| crystal | space group | functional | result |
|---|---|---|---|
| tungsten monophosphide (WP) | P63/mmc | DFT-PBEsol | unit cell volume (Z = 2) 57.02 Å³; volume per atom 14.25 Å³ |
| MnPt7 | I4/mmm | PET-OMat-S (machine-learned potential) | unit cell volume 247.1 Å³; number of formula units Z 2 |
| K2CuNbS4 | Fddd | HSE06+D3 | unit cell volume (Z = 8) 1562 Å³ |
| PrMgSi2 | I41/amd | DFT-r2SCAN | unit cell volume (32 atoms) 675.8 Å³ |
| Mn3B10 | P-1 | DFT-r2SCAN | unit cell volume 95.68 Å³; number of formula units Z 1 |
| Mg3ZnTe4 | P-43m | r2SCAN+rVV10 | unit cell volume (8 atoms) 256.5 Å³ |
| Nb2HfN3 | C2/m | PET-MAD-S 1.6 (machine-learned potential) | unit cell volume (Z = 4) 265.7 Å³ |
| CoSbF6 | P-1 | r2SCAN+U+rVV10 | unit cell volume (32 atoms) 417.3 Å³; volume per atom 13.04 Å³ |
| BaSrZr2O6 | Amm2 | MACE-MPA-0 (machine-learned potential) | unit cell volume 302.5 Å³; number of formula units Z 2 |
| Al2Sn(BO3)2F2 | I41/amd | DFT-r2SCAN | unit cell volume 1451 Å³; number of atoms in the cell 104 |
| PtSe2 | R-3m | r2SCAN+D4 | unit cell volume (hexagonal axes) 227.6 Å³; number of formula units Z 3 |
| Sc3Mg2Zr | P4/mmm | DFT-r2SCAN | unit cell volume (Z = 1) 142.1 Å³ |
| LaPtAl3 | I4mm | DFT-r2SCAN | unit cell volume 204.1 Å³; number of formula units Z 2 |
| europium titanium oxide (EuTiO3) | Pm-3m | vdW-DF3-opt2 | unit cell volume 59.15 Å³; number of atoms in the cell 5 |
| cubic perovskite BaPaO3 | - | DFT-r2SCAN | unit cell volume 90.55 Å³; number of atoms in the cell 5 |
| PuIn7 | Fm-3m | DFT-r2SCAN | unit cell volume 827.2 Å³; number of formula units Z 4 |